Simulation summary

PET-MAD-S 1.6 (machine-learned potential) run on rhombohedral CaGa2As2 in R-3m finished: cell volume (hexagonal axes) = 345.4 Å³, number of formula units Z = 3
r2SCAN+rVV10 run on orthorhombic BaCu2Se3 in Cmcm finished: unit cell volume (Z = 4) = 565.0 Å³
PBE run on tetragonal TiCoNiGa in P4mm finished: unit cell volume (Z = 1) = 51.53 Å³
PET-OMat-S (machine-learned potential) run on cubic Cu2AuAl in Fm-3m finished: conventional cell volume = 225.2 Å³, number of formula units Z = 4